PBEsol predicts that Rb2PdO2 (Immm) has a theoretical band gap of 1.2 eV.

HSE06 gives monoclinic ScMoO4 (scandium molybdenum oxide) (C2/m) a theoretical band gap of 1.8 eV.